First-principles data

Within the study of doping limits (r2SCAN, against HSE06's band edges), beta-NaFeO2-type ZnGeN2 is found to have an E_pin(p-type) − E_VBM of 1.22 eV and an EC − EF at the n-type doping limit of -0.03 eV.
rhombohedral YI3 [R-3] was studied in the study of doping limits (r2SCAN+rVV10, against HSE06's band edges), where its E_pin(p-type) − E_VBM equals 0.02 eV.
Within the study of doping limits (r2SCAN, against HSE06's band edges), triclinic Ti10Pb4Sr11O35 [P1] is found to have an E_pin(p-type) − E_VBM of 0.70 eV and an EC − EF at the n-type doping limit of 0.54 eV.
Within the study of doping limits (r2SCAN+rVV10, against HSE06's band edges), monoclinic Sb3AsTe6 [P2_1/m] is found to have an E_pin(p-type) − E_VBM of -0.12 eV.